- NaZn4SnAs2 in R-3m: r2SCAN density 5.41 g/cm³, energy above competing phases 52 meV/atom, cohesive energy 2.23 eV/atom, states at Fermi level 0.11 per eV per atom